Calculated properties

crystal, space group, method, remark, magnetic moment [μB/formula unit]
Al4MnPd2, R-3m, BEEF-vdW, other calculations of this phase find no net moment, 1.85
O4TiV, P-421m, WC, other calculations of this phase find no net moment, 0.99
AgCoRu, Pmm2, PBEsol, another spin order may be lower, 1.81
CoHfN3Y, R3m, r2SCANh, -, 0.00
Co7Ru, I4/mmm, PBEsol, doubtful: it relaxed to a cell whose proportions differ from the given one's by over 8%; another spin order may be lower, 13.15
CuLiO2, R-3m, r2SCAN, -, 0.00
Cl12Ni2RuTi, P312, r2SCAN+U+rVV10, the magnetic order is undecided, 2.00
Lu3SSe, P4/nmm, r2SCAN+D4, the magnetic order is undecided, 0.36